Calculated properties

Calculations on LiNbSi2O7·3H2O (space group P1) with DFT (r2SCAN) yield a cell volume (Z = 2) of 386.8 Å³ and a volume per atom of 9.670 Å³.
Calculations on LaZr2Pd2 (space group #139) with PET-OMat-S (machine-learned potential) yield a cell volume (10 atoms) of 238.5 Å³.
With r2SCAN+rVV10, we obtain for NaRu2O4 (space group #2) a cell volume of 170.0 Å³, a number of atoms in the cell of 14 and a volume per atom of 12.14 Å³.
With DFT (PBE), we obtain for ZnTe (space group F-43m) a cell volume of 236.1 Å³ and a number of atoms in the cell of 8.
With r2SCAN+U, we obtain for Tl2SrPu3O12 (space group #2) a cell volume of 302.8 Å³ and a number of formula units Z of 1.
Calculations on KCuSiC (space group #99) with hybrid DFT (HSE06) yield a cell volume of 116.8 Å³, a number of formula units Z of 1 and a volume per atom of 29.20 Å³.
With SevenNet-0 (machine-learned potential), we obtain for NbMoRu2Co4 (space group Cmmm) a cell volume (16 atoms) of 206.1 Å³.
With HISS, we obtain for Ta (elemental tantalum) (space group #227) a cell volume (24 atoms) of 443.3 Å³.
Calculations on ZnZr(BO3)2 (space group #163) with DFT (PBE) yield a cell volume (20 atoms) of 205.4 Å³.
Calculations on Cs2AuBi (space group #63) with DFT (PBE) yield a cell volume of 744.3 Å³, a number of atoms in the cell of 16 and a volume per atom of 46.52 Å³.
Calculations on Sc4AsTe3 (space group #65) with DFT (r2SCAN) yield a cell volume of 390.5 Å³ and a number of atoms in the cell of 16.
Calculations on B2 TiAu with DFT (PBEsol) yield a cell volume (Z = 1) of 33.44 Å³.
Calculations on Na3TbCd2Pb2 (space group #42) with DFT (r2SCAN) yield a cell volume (32 atoms) of 833.0 Å³ and a volume per atom of 26.03 Å³.
Calculations on CaCoNiSi2 (space group #119) with DFT (PBEsol) yield a cell volume of 146.9 Å³, a number of atoms in the cell of 10 and a volume per atom of 14.69 Å³.
With DFT (r2SCAN), we obtain for CoPdBiAs (space group #25) a cell volume of 144.5 Å³ and a number of formula units Z of 2.
With DFT (LDA), we obtain for Mg2YRu2 (space group #139) (remark: doubtful) a cell volume (Z = 2) of 188.3 Å³ and a volume per atom of 18.83 Å³.
Calculations on In3AlP2As2 (space group R3m) with DFT (PBE) yield a cell volume (hexagonal axes) of 634.6 Å³ and a number of formula units Z of 3.
Calculations on NbTaB2 (space group #26) with r2SCAN+SOC yield a cell volume of 90.65 Å³ and a number of atoms in the cell of 8.
Calculations on zinc-blende InP (space group F-43m) with PET-MAD-S 1.6 (machine-learned potential) yield a cell volume of 205.8 Å³, a number of formula units Z of 4 and a volume per atom of 25.72 Å³.
Calculations on Y4PSe3 (space group #65) with DFT (r2SCAN) yield a cell volume (Z = 2) of 380.0 Å³.
Calculations on Th2SiGe (space group #26) with PET-MAD-S 1.6 (machine-learned potential) yield a cell volume of 193.4 Å³ and a number of atoms in the cell of 8.
Calculations on PbGe3Se2Te2 (space group #8) with SG4 yield a cell volume of 402.5 Å³ and a number of formula units Z of 2.
With rVV10, we obtain for C6H8As2O4 (space group #14) a cell volume (Z = 2) of 440.0 Å³ and a volume per atom of 11.00 Å³.
Calculations on SmIrSb (space group Pnma) with DFT (r2SCAN) yield a cell volume of 263.0 Å³ and a number of atoms in the cell of 12.
Calculations on Sc2Co (space group #140) with DFT (PBEsol) yield a cell volume of 214.2 Å³ and a number of atoms in the cell of 12.
With GFN1-xTB (tight binding), we obtain for PbGeSi4N8 (space group Pm) a cell volume of 176.1 Å³ and a number of atoms in the cell of 14.
Calculations on Nb2RuC (space group #194) with DFT (PBE) yield a cell volume of 111.1 Å³, a number of formula units Z of 2 and a volume per atom of 13.88 Å³.
Calculations on Zn12PbSn5Si6P24 (space group #5) with r2SCANh yield a cell volume of 1991 Å³ and a number of formula units Z of 2.
With r2SCAN+rVV10, we obtain for (N2O)(CF4)2(PF5)5 (space group R3m) a cell volume (hexagonal axes) of 1654 Å³ and a number of formula units Z of 3.
With r2SCAN+rVV10, we obtain for AgPdBr5 (space group #15) a cell volume (Z = 4) of 753.2 Å³.
Calculations on NaC2S2 (space group C2/m) with DFT (PBEsol) yield a cell volume of 397.2 Å³ and a number of formula units Z of 4.
With DFT (PBEsol), we obtain for ScZn3 (space group #221) a cell volume (Z = 1) of 64.22 Å³ and a volume per atom of 16.05 Å³.